DFT results

Cu5Ag3 (No. 10), +3% biaxial strain parallel to (001)
functional: r2SCAN meta-GGA
maximum first-shell bond length around silver: 2.886 Å
ε_zz (z normal to the (001) plane): -4.684 %